Computed values

Y₂Ga₃Ge₃ (#38) by r²SCAN+rVV10 => magnetic moment 0.00 μB per formula unit
Mn₂GeBr₆ (#162) by HSE (remark: another spin order may be lower) => magnetic moment 10.00 μB per formula unit
Cu3Au-type LiAu₃ by r²SCAN => magnetic moment 0.00 μB per formula unit
BaMoAsPO₈ (#8) by GGA-PBE (remark: another spin order may be lower) => magnetic moment 2.00 μB per formula unit
MnH₂P₂O₇ (#15) by r²SCAN+U => magnetic moment 0.00 μB per formula unit
TiO₂ (#146) by r²SCANh => magnetic moment 0.00 μB per formula unit
LuFe₁₀Si₂ (#71) by r²SCAN => magnetic moment 24.00 μB per formula unit
Cu₂ZrS₃ (#51) by r²SCAN => magnetic moment 0.00 μB per formula unit
CaBi₂ (#63) by GGA-PBE => magnetic moment 0.00 μB per formula unit
Al₂Se₃ (#166) by HSE06+D3 => magnetic moment 0.00 μB per formula unit
AgCu₃O₂ (#214) by r²SCAN+U => magnetic moment 0.00 μB per formula unit
BeIn₂Te₄ (#121) by GGA-PBE => magnetic moment 0.00 μB per formula unit